First-principles data

[r2SCAN meta-GGA] TaRhO₄ [Cmmm, No. 65]: ratio of bulk modulus to shear modulus = 2.94, longitudinal elastic wave velocity (vl) = 6.54 km/s, shear wave velocity = 3.16 km/s, average elastic wave velocity vm = 3.55 km/s, Debye temperature = 473 K, κ_min = 1.4 W/m-K
[r2SCAN meta-GGA] AgCuCdCl4 [Imma]: energy above the convex hull = 58 meV/atom, cohesive energy per atom = 2.75 eV/atom, ρ_calc = 4.43 g cm⁻³
[r2SCAN meta-GGA] YbRh [Pm-3m], (100) surface, ending in half a plane of Yb over Rh: local moment on the ytterbium atoms nearest the surface = 0.34 μ_B
[r2SCAN meta-GGA] SnBePAs [Cc, No. 9]: formation energy from the elements = -0.28 eV/atom
[HSE06+SOC] SnBaF₆ [R3̄, No. 148], holes (remark: The holes are so heavy that they may hop rather than move in bands, which the calculation assumes): Seebeck coefficient at 900 K and a carrier concentration of 1e+18 cm⁻³ = 961 μV K⁻¹, Seebeck coefficient at 900 K and a carrier concentration of 1e+19 cm⁻³ = 762 μV K⁻¹, Seebeck coefficient at 900 K and a carrier concentration of 1e+20 cm⁻³ = 564 μV K⁻¹, Seebeck coefficient at 900 K and a carrier concentration of 1e+21 cm⁻³ = 365 μV K⁻¹
[r2SCAN meta-GGA] LiCe2N3 [Immm]: effective electron mass in the b direction = 7.2 m₀, me* along a = 28 m₀, c-axis electron effective mass = 34 m₀
[r²SCAN+rVV10] hexagonal WN(0001) on top of orthorhombic Ag₂SO₄(001): smallest cross-interface atomic separation = 2.08 Å, potential step due to the interface dipole = -0.03 eV
[GGA-PBEsol] CuRuZr₄ [Cmmm, No. 65], +0.5% isotropic strain within the (100) plane: electronic DOS in a window of about ±0.2 eV centered on the Fermi energy = 0.638 states/eV per atom, strain energy = 0.559 meV/atom, average in-plane stress (tensile positive) = 0.963 GPa
[r2SCAN meta-GGA] In₄La₃Mg₂(010) [C2/m, No. 12], d_slab = 5.0 Å: nearest-neighbor distance averaged over all atoms = 3.096 Å, geometric slab thickness excluding atomic radii = 3.028 Å, shortest nearest-neighbor distance = 2.983 Å
[r²SCAN+rVV10 shifted to the HSE06 gap] SrPtBr4 [I-4m2]: long-wavelength refractive index = 1.95, electronic part of the relative permittivity (εel) = 3.80, refractive index at 589 nm = 2.01, birefringence Δn at long wavelengths = 0.266, birefringence at 589 nm = 0.303, direct absorption edge (α = 1 μm⁻¹) = 3.34 eV
[r2SCAN meta-GGA] BaPdSi2 [Pmmn]: ε2 at 3 eV excluding the intraband (Drude) term = 11, ε2 at 5 eV excluding the intraband (Drude) term = 7.1
[GGA-PBEsol] NbHf₄N₄ [I4/m, No. 87], neutral H at an interstitial site (Hᵢ), supercell of 36 atoms: electronic DOS in a window of about ±0.4 eV centered on the Fermi energy = 0.299 states/eV per atom
[r²SCAN+U shifted to the HSE06 gap] MnNaBrF₂ [P2₁/m, No. 11]: long-wavelength refractive index = 1.64, electronic part of the relative permittivity (εel) = 2.70, refractive index at 589 nm = 1.67, birefringence Δn at long wavelengths = 0.046, birefringence at 589 nm = 0.049, Abbe number = 37
[r²SCAN+rVV10] GaTeI [Pnnm, No. 58]: volume = 34.7 Å³ per atom
[an optimally tuned hybrid (PBE-based)] tetragonal VLaO₄: tuned fraction of short-range exact exchange = 22.3 %, spread Ω of the Wannier function used in the optimal tuning = 1.08 Å²
[r2SCAN meta-GGA] AlSc₃ [Immm, No. 71]: nearest-neighbour bond length d(Sc–Al) = 2.90 Å
[r²SCAN+rVV10] BaYAuTe3 [C2/m]: calculated minimum vertical gap between the valence and conduction bands = 0.16 eV, calculated E_gap with SO coupling = 0.00 eV
[r²SCAN+U] Fr2LiCeBr6 [Fm-3m]: volume = 36.4 Å³ per atom
[r2SCAN meta-GGA] Y2Co2SnC [Immm]: average interband contribution to Im(ε) in the 800–2500 nm range = 22
[r2SCAN meta-GGA] PtFe₃ [P6₃/mmc, No. 194]: magnetic moment per atom = 2.31 μB/atom [experiment: PtFe3 (Cu3Au type, Pm-3m): saturation moment per atom 2.24 μB (0 K, ordered state)]
[r²SCAN+SOC] MgCeCl₆ [C2/m, No. 12]: spin-orbit-induced spin splitting in the valence band = 0.00 meV, coefficient α of the SOC-induced valence-band spin splitting = 0.00 eV Å, spin-splitting energy ΔE (CB) = 0.00 meV, spin-splitting coefficient α for conduction electrons = 0.00 eV Å
[r2SCAN meta-GGA] SnMn₃Ta₂ [P6₃/mmc, No. 194]: d ln μ/d ln V of the magnetic moment μ = 1.49, modulus of hydrostatic compression = 133 GPa
[r2SCAN meta-GGA] NiSi2 [Fm-3m], at 600 K (remark: metallic, and in good metals electrons carry most of the heat; by r2SCAN, their part is 63 W/(m K) at 300 K; the lattice part leaves out scattering by electrons, so may be too high): phonon thermal conductivity (κph) = 16 W/m-K, isotopically pure lattice thermal conductivity = 17 W/m-K, κph with boundary scattering for 100 nm grains = 14 W/m-K, lattice thermal diffusivity αL = 5.4 mm²/s, volumetric heat capacity at constant volume = 3.05 MJ/(m³ K), specific-heat-weighted anharmonic phonon linewidth in percent of frequency = 1.2
[N12] Ga₃InAs₃N [Pm, No. 6]: lowest Γ-point phonon frequency excluding acoustic modes (imaginary reported as negative) = 53.32 cm⁻¹